Computed values

At the hybrid DFT (HSE06) level, Sr2As (I4/mmm) shows a unit-cell volume of 399.5 Å³ and a number of formula units Z of 4.
According to hybrid DFT (HSE06), ordered Ba0.5Sr0.5NiSi (Imma) has a unit-cell volume of 606.9 Å³ and a number of atoms in the cell of 24.
At the DFT (PBEsol) level, Ti3W2Al11 (P4mm) shows a unit-cell volume (Z = 1) of 243.1 Å³ and a volume per atom of 15.19 Å³.
According to MACE-MPA-0 (machine-learned potential), Y5Rh2O12 (C2/m) has a unit-cell volume of 511.1 Å³, a number of atoms in the cell of 38 and a volume per atom of 13.45 Å³.